Calculated properties

At the rigid-ion Morse (force field) level, BaO₉Sr₂Ti₃ (P4/mmm, #123) shows a unit cell volume (15 atoms) of 184.9 Å³ and a volume per atom of 12.32 Å³.
According to DFT (PBEsol), Cd₂MgTe₄Zn (R3m, #160) has a unit cell volume (hexagonal axes) of 1556 Å³ and a number of formula units Z of 6.
At the DFT (PBE) level, CaO₄Zn₃ (Amm2, #38) shows a unit cell volume of 218.6 Å³ and a number of atoms in the cell of 16.
At the HISS level, AsBi₂PSn₂Zn₂ (P1, #1) shows a unit cell volume of 226.5 Å³ and a number of atoms in the cell of 8.